Simulation summary

formula	symmetry	functional	result
orthorhombic NbMoNi$_{6}$	Pmm2, no. 25	r2SCAN	unscreened Drude plasma energy 3.23 eV; smallest principal value of unscreened ħω_p 2.21 eV; position of the lowest plasmon resonance 9.91 eV; α$_{s}$ (opaque sample) 38 %; daylight transmittance of a 10 nm film 10 %; width of the energy range where the principal components of Re ε differ in sign 0.00 eV
orthorhombic Ag$_{3}$ZnAl$_{4}$	Immm, no. 71	r2SCAN	unscreened Drude plasma energy 6.08 eV; smallest principal value of unscreened ħω_p 5.98 eV; position of the lowest plasmon resonance 12.60 eV; plasmonic figure of merit −ε′/ε″ at 633 nm 0.36; α$_{s}$ (opaque sample) 29 %; daylight transmittance of a 10 nm film 12 %
rhombohedral La$_{2}$CF	R3m, no. 160	r2SCAN	unscreened Drude plasma energy 3.53 eV; smallest principal value of unscreened ħω_p 1.51 eV; position of the lowest plasmon resonance 4.91 eV; interband absorption onset energy 0.77 eV; transparency bandwidth above the plasmon resonance 0.00 eV; α$_{s}$ (opaque sample) 63 %
rhombohedral LaMg$_{2}$Pd$_{4}$Al	R$\bar{3}$m, no. 166	r2SCAN	unscreened Drude plasma energy 4.57 eV; smallest principal value of unscreened ħω_p 4.04 eV; plasmonic figure of merit −ε′/ε″ at 633 nm 1.0; α$_{s}$ (opaque sample) 31 %; daylight transmittance of a 10 nm film 39 %; width of the energy range where the principal components of Re ε differ in sign 0.00 eV
Ti3Rh2Si3	Cmcm	r2SCAN	unscreened Drude plasma energy 2.98 eV; smallest principal value of unscreened ħω_p 2.91 eV; position of the lowest plasmon resonance 19.70 eV; α$_{s}$ (opaque sample) 45 %; daylight transmittance of a 10 nm film 21 %; width of the energy range where the principal components of Re ε differ in sign 0.00 eV
orthorhombic Ti$_{3}$Nb$_{13}$	Amm2, no. 38	r2SCAN	unscreened Drude plasma energy 5.98 eV; smallest principal value of unscreened ħω_p 5.88 eV; position of the lowest plasmon resonance 10.37 eV; plasmonic figure of merit −ε′/ε″ at 633 nm 0.29; α$_{s}$ (opaque sample) 31 %; daylight transmittance of a 10 nm film 25 %
tetragonal Ti$_{2}$CuAu	P4mm, no. 99	r2SCAN	unscreened Drude plasma energy 3.95 eV; smallest principal value of unscreened ħω_p 3.12 eV; position of the lowest plasmon resonance 13.73 eV; α$_{s}$ (opaque sample) 44 %; daylight transmittance of a 10 nm film 17 %; width of the energy range where the principal components of Re ε differ in sign 0.00 eV
tetragonal Ca$_{2}$MgPt$_{4}$Sn$_{3}$	P$\bar{4}$m2, no. 115	r2SCAN	unscreened Drude plasma energy 4.54 eV; smallest principal value of unscreened ħω_p 3.46 eV; position of the lowest plasmon resonance 12.31 eV; plasmonic figure of merit −ε′/ε″ at 633 nm 0.97; α$_{s}$ (opaque sample) 35 %; daylight transmittance of a 10 nm film 45 %
monoclinic Zr$_{2}$CuAl$_{2}$	C2/m, no. 12	r2SCAN	unscreened Drude plasma energy 3.05 eV; smallest principal value of unscreened ħω_p 2.83 eV; position of the lowest plasmon resonance 15.61 eV; plasmonic figure of merit −ε′/ε″ at 633 nm 0.15; α$_{s}$ (opaque sample) 45 %; daylight transmittance of a 10 nm film 33 %
orthorhombic Y$_{6}$RhAg$_{5}$	Cmmm, no. 65	r2SCAN	unscreened Drude plasma energy 4.26 eV; smallest principal value of unscreened ħω_p 3.91 eV; position of the lowest plasmon resonance 11.51 eV; plasmonic figure of merit −ε′/ε″ at 633 nm 0.49; α$_{s}$ (opaque sample) 39 %; daylight transmittance of a 10 nm film 51 %
cubic V$_{3}$AuC	Pm$\bar{3}$m, no. 221	r2SCAN	unscreened Drude plasma energy 1.67 eV; position of the lowest plasmon resonance 11.18 eV; α$_{s}$ (opaque sample) 44 %; daylight transmittance of a 10 nm film 19 %; mean imaginary dielectric constant ε₂ due to interband transitions at wavelengths of 800 to 2500 nm 39
La3IrPd2	Cmmm	r2SCAN	unscreened Drude plasma energy 3.99 eV; smallest principal value of unscreened ħω_p 3.71 eV; position of the lowest plasmon resonance 10.99 eV; α$_{s}$ (opaque sample) 45 %; daylight transmittance of a 10 nm film 23 %; width of the energy range where the principal components of Re ε differ in sign 0.00 eV